| crystal | space group | method | remark | result |
|---|---|---|---|---|
| BaSrAl4O8 | P-31m, trigonal | r2SCAN | - | cell volume V 190.0 Å³; number of atoms in the cell 14; volume per atom 13.57 Å³ |
| fluorite-type LaH2 | Fm-3m | PBEsol | - | volume of the unit cell (Z = 4) 175.2 Å³ |
| Na2ZnPbSn4 | P1 | r2SCAN | - | conventional cell volume 463.8 Å³; number of formula units Z 2; volume per atom 28.99 Å³ |
| Ba4LaRu3O12 | Cm, monoclinic | r2SCAN | - | volume of the conventional unit cell (40 atoms) 609.6 Å³; volume per atom 15.24 Å³ |
| KLiS | P4/nmm, tetragonal | PET-OMAD-S (machine-learned potential) | - | volume of the unit cell (Z = 2) 125.9 Å³ |
| Mg5STe4 | I-4m2 | PBEsol | - | volume of the conventional unit cell 616.4 Å³; number of formula units Z 2 |
| (S4Br2)(BBr3)2 | P1, triclinic | r²SCAN+D4 | - | cell volume V 453.6 Å³; number of atoms in the cell 14 |
| L12 TaCo3 | Pm-3m | PW91 | - | volume of the conventional unit cell 47.82 Å³; number of formula units Z 1 |
| CoNi3Si8 | C2/m, monoclinic | PET-MAD-S 1.6 (machine-learned potential) | - | cell volume 305.6 Å³; number of atoms in the cell 24; volume per atom 12.73 Å³ |
| 2H-BaMnO3 | P6_3/mmc, hexagonal | PBEsol | not the ground state | volume of the conventional unit cell 134.5 Å³; number of atoms in the cell 10 |
| LaCoH5 | Immm, orthorhombic | PBEsol | - | unit cell volume 118.6 Å³; number of atoms in the cell 14; volume per atom 8.471 Å³ |
| Sr5Pb3 | I4/mcm, tetragonal | r2SCAN | - | unit-cell volume 1252 Å³; number of formula units Z 4 |